1. LiPtIn2 in Fm-3m: DFT-LDA conventional cell volume (Z = 4) 267.5 Å³
2. trigonal LiHf2Cl6 in P-31m: PET-OMat-S (machine-learned potential) unit cell volume 198.2 Å³, number of atoms in the cell 9
3. orthorhombic Ca3MgAg5La3 in Imm2: PET-OMAD-S (machine-learned potential) conventional cell volume 633.7 Å³, number of atoms in the cell 24, volume per atom 26.40 Å³
4. tetragonal Ti2Si in I4/mcm: PET-MAD-S 1.6 (machine-learned potential) unit cell volume (12 atoms) 187.2 Å³
5. monoclinic Tl3InP2Sb2 in C2: GGA-PBEsol unit cell volume (Z = 2) 497.2 Å³
6. Heusler Pd2MnAl in Fm-3m: r2SCAN meta-GGA cell volume V (16 atoms) 232.6 Å³
7. SnPbGeSi3N8 in Pm: PET-MAD-S 1.6 (machine-learned potential) unit cell volume 176.9 Å³, number of atoms in the cell 14
8. rhombohedral BaMgZn2 in R3m: GGA-PBEsol cell volume (hexagonal axes, 12 atoms) 317.2 Å³
9. orthorhombic Sr3NiZn2 in Pnma: r2SCAN meta-GGA cell volume V 706.6 Å³, number of atoms in the cell 24
10. PbCaTi2O6 in I-42m: TPSS unit cell volume (20 atoms) 236.3 Å³
11. orthorhombic Fr4BiAsP4 in Fmm2: r2SCAN meta-GGA conventional cell volume (40 atoms) 1671 Å³
12. trigonal Rb2ZrF6 in P-3m1: revPBE conventional cell volume 185.0 Å³, number of formula units Z 1